Calculated properties

[r²SCAN+U] Ca2TiVO6 (P21/m): asymptotic Curie temperature = -45 K
[DFT (r2SCAN)] Mg2Sc3CrS8 (R-3m): asymptotic Curie temperature = -26 K
[r²SCAN+U] LuCoO2 (R-3m): asymptotic Curie temperature = -66 K
[DFT (r2SCAN)] Sr6Co4O13 (C2/m): asymptotic Curie temperature = -223 K, maximum magnon propagation speed = 19 km s⁻¹, lowest spin-wave speed c_min = 6.4 km s⁻¹
[r²SCAN+U+rVV10] RbTlMnCl4 (P21/m): asymptotic Curie temperature = -3.9 K
[DFT (r2SCAN)] Sr2Cu3O4Br2 (I4/mmm): asymptotic Curie temperature = -154 K
[DFT (r2SCAN)] Li4PdIrO6 (C2): asymptotic Curie temperature = 18 K
[r²SCAN+U] NaMgMoF6 (P-31c): asymptotic Curie temperature = -0.76 K
[r²SCAN+rVV10] MnH2S2 (C2/m): asymptotic Curie temperature = 71 K
[DFT (r2SCAN)] BaAlRuO6 (P312): asymptotic Curie temperature = -31 K
[DFT (r2SCAN)] Fr2Gd4Cu4S9 (C2/m): asymptotic Curie temperature = -16 K
[DFT (r2SCAN)] Ti6NiIn2 (P-62m): asymptotic Curie temperature = -394 K
[r²SCAN+rVV10] RbGdMgTe3 (Cmcm): asymptotic Curie temperature = -8.1 K
[r²SCAN+U+rVV10] Mn3PdO8 (R-3m): asymptotic Curie temperature = 61 K
[DFT (r2SCAN)] Sc2CuSi2 (C2/m): asymptotic Curie temperature = 74 K
[r²SCAN+rVV10] Cd3MnSe4 (P-43m): asymptotic Curie temperature = -57 K
[DFT (r2SCAN)] Ag3TiF8 (C222): asymptotic Curie temperature = 120 K
[r²SCAN+rVV10] C7H8MnN4O3 (P-1): asymptotic Curie temperature = -46 K
[DFT (r2SCAN)] C8H24Cu5N34 (P-1): asymptotic Curie temperature = -65 K
[DFT (r2SCAN)] B19 VPt (Pmma): asymptotic Curie temperature = -699 K
[DFT (r2SCAN)] Ca2OsIO6 (C2/m): asymptotic Curie temperature = -66 K